Computed values

At the HISS level, the (11-20) surface of SrMnF6 in R-3m (3.6 Å film) shows a calculated electronic band gap of 6.47 eV.
At the HSE06 level, ScTlPo2 in R-3m shows a calculated electronic band gap of 0.36 eV.
According to PBEsol+D3, K₃Na₆As₂P in Immm, orthorhombic (-3% equibiaxial strain in (010)) has a calculated electronic band gap of 0.69 eV.
At the r²SCAN level, Ti2Cu3 in I4/mmm shows a calculated electronic band gap of 0.00 eV.